crystal, space group, theory, remark, result
MgZnO₂, #156, DFT-PBE, -, unit cell volume 49.11 Å³; number of atoms in the cell 4
Y₂InPb₃, #65, DFT (r2SCAN), -, unit cell volume (12 atoms) 330.5 Å³
Sr₃AsCl₃, #221, hybrid DFT (HSE06), -, unit cell volume (7 atoms) 227.1 Å³
BeNa2SiSe4, I-4, DFT (r2SCAN), -, unit cell volume 375.7 Å³; number of formula units Z 2
wurtzite-derived Mg₂SbN₃, -, PET-OMat-S (machine-learned potential), -, unit cell volume (24 atoms) 334.1 Å³
Ni₂MnF₆, #136, r²SCAN+U, -, unit cell volume 212.0 Å³; number of atoms in the cell 18
ottemannite tin sesquisulfide, #62, vdW-DF-cx, -, unit cell volume 458.8 Å³; number of formula units Z 4
Ca₂AsH, #63, hybrid DFT (HSE06), -, unit cell volume 339.7 Å³; number of atoms in the cell 16
Ba₂SrRuSb₂O₆, #164, DFT-PBEsol, -, unit cell volume (Z = 1) 191.5 Å³
ErH3O3, P63/m, MACE-MPA-0 (machine-learned potential), not the ground state, unit cell volume 117.3 Å³; number of atoms in the cell 14
GaAlN₂, #156, PW91, -, unit cell volume 135.5 Å³; number of formula units Z 3
lanthanum monogermanide, #63, DFT (r2SCAN), -, unit cell volume (16 atoms) 432.0 Å³
Pd5PtCu2, I4/mmm, hybrid DFT (HSE06), -, unit cell volume (16 atoms) 227.9 Å³; volume per atom 14.25 Å³
NbNiMo₄, #65, DFT (r2SCAN), -, unit cell volume (Z = 2) 183.6 Å³
EuCu₃Mn₄O₁₂, #204, r²SCAN+U, -, unit cell volume (Z = 2) 384.0 Å³; volume per atom 9.600 Å³
Li2Ge2Se3, C2/m, PET-MAD-S 1.6 (machine-learned potential), -, unit cell volume (14 atoms) 328.5 Å³
ScZn₁₁Al, #12, DFT (r2SCAN), -, unit cell volume 387.4 Å³; number of atoms in the cell 26; volume per atom 14.90 Å³
RbCaLuF₆, #174, DFT (r2SCAN), -, unit cell volume 122.0 Å³; number of atoms in the cell 9; volume per atom 13.56 Å³
InSc, #123, DFT-PBEsol, -, unit cell volume 43.19 Å³; number of formula units Z 1
TiMnFe₄, #216, DFT (r2SCAN), -, unit cell volume (24 atoms) 309.1 Å³
NiSiAs, #216, DFT-PBEsol, -, unit cell volume (12 atoms) 178.6 Å³
VW2S4, C2/m, DFT-PBEsol, -, unit cell volume 211.6 Å³; number of atoms in the cell 14
Au5Pd, R32, DFT-PBEsol, -, "unit cell volume (hexagonal axes, Z = 3) 298.4 Å³"
LuSe₂Br₂, #2, r²SCAN+rVV10, -, unit cell volume (Z = 2) 310.7 Å³
Na₃NbO₈, #121, DFT-PBE, -, unit cell volume 313.2 Å³; number of formula units Z 2
rhenium ditelluride, #2, SevenNet-0+D3(BJ) (machine-learned potential), -, unit cell volume 288.5 Å³; number of formula units Z 4
Ga4PAs3, Pm, PET-OMAD-S+D3(BJ) (machine-learned potential), -, unit cell volume 170.6 Å³; number of atoms in the cell 8
Na₄Li₄HfTiO₈, #2, DFT (r2SCAN), -, unit cell volume (18 atoms) 204.1 Å³; volume per atom 11.34 Å³
Sm₃O₃(PO₄), #14, DFT (r2SCAN), -, unit cell volume (Z = 4) 700.9 Å³
Tl₆SiGeF₁₄, #65, DFT (r2SCAN), -, unit cell volume 736.5 Å³; number of formula units Z 2
ZrSiN2O, Cc, DFT-PBE, -, unit cell volume 313.1 Å³; number of atoms in the cell 20
In₂PAs, #115, PET-MAD-S 1.6 (machine-learned potential), -, unit cell volume (8 atoms) 216.3 Å³